CuGaAlO4 in P4122, temp. 300 K by r²SCAN -> median free path (heat carriers) 120 nm, median speed (heat carriers) 4.3 km/s, median lifetime (heat carriers) 24 ps